{"compound": "C6H8ClN3O2", "space_group": "P2_1/c", "method": "r2SCAN+rVV10 shifted to the HSE06 gap", "onset of direct absorption at 1 per μm [eV]": 3.45, "computed onset above band gap [eV]": 0.09, "onset of direct absorption at 10 per μm [eV]": 3.58, "direct absorption at 589 nm [per μm]": 0.00, "efficiency of an ideal solar cell 0.5 μm thick by direct absorption [%]": 1.5}
{"compound": "AtCa2KO6", "space_group": "R3", "method": "r2SCAN shifted to the HSE06 gap", "onset of direct absorption at 1 per μm [eV]": 3.27, "computed onset above band gap [eV]": 0.37, "onset of direct absorption at 10 per μm [eV]": 3.42, "direct absorption at 589 nm [per μm]": 0.00, "efficiency of an ideal solar cell 0.5 μm thick by direct absorption [%]": 2.3}